r²SCAN run on Ta-Ru-Pt compound Ta2RuPt (C2/m, no. 12) finished: main component Vzz of the EFG tensor at Ta = 8.59 ×10²¹ V/m², asymmetry parameter of the electric field gradient at Ta = 0.69, magnitude of CQ(Ta) = 659 MHz, Ta NQR frequency ν_NQR (highest line) = 134 MHz, main component Vzz of the EFG tensor at Ru = 6.16 ×10²¹ V/m²
r²SCAN run on LaCo2SnN (Cmcm) finished: main component Vzz of the EFG tensor at La = -8.84 ×10²¹ V/m², asymmetry parameter of the electric field gradient at La = 0.08, magnitude of CQ(La) = 44.0 MHz, La NQR frequency ν_NQR (highest line) = 9.43 MHz, main component Vzz of the EFG tensor at Co = 5.18 ×10²¹ V/m², asymmetry parameter of the electric field gradient at Co = 0.01
r²SCAN run on Ta-V-Pd compound TaVPd4 (C2/m, no. 12) finished: main component Vzz of the EFG tensor at Ta = 9.14 ×10²¹ V/m², asymmetry parameter of the electric field gradient at Ta = 0.57, magnitude of CQ(Ta) = 701 MHz, Ta NQR frequency ν_NQR (highest line) = 145 MHz, main component Vzz of the EFG tensor at V = 2.30 ×10²¹ V/m², asymmetry parameter of the electric field gradient at V = 0.35
r²SCAN run on As2 Cu1 Mn2 O2 Sr2 (I-4m2, no. 119) finished: main component Vzz of the EFG tensor at O = 6.09 ×10²¹ V/m², asymmetry parameter of the electric field gradient at O = 0.52, magnitude of CQ(O) = 3.77 MHz, O NQR frequency ν_NQR (highest line) = 1.08 MHz
r2SCAN+rVV10 run on TlLaCdBr6 (P-31c) finished: main component Vzz of the EFG tensor at Cd = -0.78 ×10²¹ V/m², asymmetry parameter of the electric field gradient at Cd = 0.00, main component Vzz of the EFG tensor at Br = -11.6 ×10²¹ V/m², asymmetry parameter of the electric field gradient at Br = 1, magnitude of CQ(Br) = 86.7 MHz, Br NQR frequency ν_NQR (highest line) = 50.0 MHz
r²SCAN run on Nb3GaSi (Cmmm) finished: main component Vzz of the EFG tensor at Ga = -3.68 ×10²¹ V/m², asymmetry parameter of the electric field gradient at Ga = 0.44, magnitude of CQ(Ga) = 15.2 MHz, Ga NQR frequency ν_NQR (highest line) = 7.84 MHz, main component Vzz of the EFG tensor at Si = 1.26 ×10²¹ V/m², asymmetry parameter of the electric field gradient at Si = 0.78
r²SCAN run on potassium thallium calcium fluoride KTlCa2F8 (Pmmm, no. 47) finished: main component Vzz of the EFG tensor at K = 1.87 ×10²¹ V/m², asymmetry parameter of the electric field gradient at K = 0.78, magnitude of CQ(K) = 2.73 MHz, K NQR frequency ν_NQR (highest line) = 1.50 MHz, main component Vzz of the EFG tensor at Tl = 17.7 ×10²¹ V/m², asymmetry parameter of the electric field gradient at Tl = 0.02
r²SCAN run on La5Ir3In2 (I213) finished: main component Vzz of the EFG tensor at In = 6.22 ×10²¹ V/m², asymmetry parameter of the electric field gradient at In = 0.00, magnitude of CQ(In) = 116 MHz, In NQR frequency ν_NQR (highest line) = 19.4 MHz
r2SCAN+U+rVV10 run on Br2 Mn4 O7 Si1 Te1 (P21/m, no. 11) finished: main component Vzz of the EFG tensor at Si = -0.86 ×10²¹ V/m², asymmetry parameter of the electric field gradient at Si = 0.87, main component Vzz of the EFG tensor at Te = -44.0 ×10²¹ V/m², asymmetry parameter of the electric field gradient at Te = 0.01
r²SCAN run on Ga1 La1 Ni1 Rh1 Sn1 (P4/nmm, no. 129) finished: main component Vzz of the EFG tensor at La = -0.17 ×10²¹ V/m², asymmetry parameter of the electric field gradient at La = 0.00, magnitude of CQ(La) = 0.843 MHz, La NQR frequency ν_NQR (highest line) = 0.181 MHz, main component Vzz of the EFG tensor at Rh = -3.19 ×10²¹ V/m², asymmetry parameter of the electric field gradient at Rh = 0.00
r²SCAN run on C1 Cu1 N2 (Cmcm, no. 63) finished: main component Vzz of the EFG tensor at N = -2.60 ×10²¹ V/m², asymmetry parameter of the electric field gradient at N = 0.05, magnitude of CQ(N) = 1.28 MHz, N NQR frequency ν_NQR (highest line) = 0.980 MHz
r2SCAN+rVV10 run on C4H2N5NaO (P21/c, no. 14) finished: main component Vzz of the EFG tensor at Na = 0.48 ×10²¹ V/m², asymmetry parameter of the electric field gradient at Na = 0.59, magnitude of CQ(Na) = 1.20 MHz, Na NQR frequency ν_NQR (highest line) = 0.633 MHz, main component Vzz of the EFG tensor at O = -13.1 ×10²¹ V/m², asymmetry parameter of the electric field gradient at O = 0.81
r2SCAN+rVV10 run on praseodymium cobalt iodide Pr2Co2I (P63/mmc, no. 194) finished: main component Vzz of the EFG tensor at Co = 3.61 ×10²¹ V/m², asymmetry parameter of the electric field gradient at Co = 0.00, magnitude of CQ(Co) = 36.6 MHz, Co NQR frequency ν_NQR (highest line) = 7.85 MHz, main component Vzz of the EFG tensor at I = 12.8 ×10²¹ V/m², asymmetry parameter of the electric field gradient at I = 0.00
r2SCAN+U+rVV10 run on thallium magnesium vanadium bromide TlMgVBr6 (C2, no. 5) finished: main component Vzz of the EFG tensor at V = 6.29 ×10²¹ V/m², asymmetry parameter of the electric field gradient at V = 0.90, magnitude of CQ(V) = 7.91 MHz, V NQR frequency ν_NQR (highest line) = 1.55 MHz
r²SCAN run on Sc-Mg-In compound ScMg2In4 (Cmmm, no. 65) finished: main component Vzz of the EFG tensor at Sc = 1.07 ×10²¹ V/m², asymmetry parameter of the electric field gradient at Sc = 0.78, magnitude of CQ(Sc) = 5.71 MHz, Sc NQR frequency ν_NQR (highest line) = 1.14 MHz, main component Vzz of the EFG tensor at Mg = 0.38 ×10²¹ V/m², asymmetry parameter of the electric field gradient at Mg = 0.19
r²SCAN run on Y-Sc-Pt compound YScPt2 (P21/m, no. 11) finished: main component Vzz of the EFG tensor at Y = -1.38 ×10²¹ V/m², asymmetry parameter of the electric field gradient at Y = 0.75, main component Vzz of the EFG tensor at Sc = 2.40 ×10²¹ V/m², asymmetry parameter of the electric field gradient at Sc = 0.00, magnitude of CQ(Sc) = 12.8 MHz, Sc NQR frequency ν_NQR (highest line) = 2.74 MHz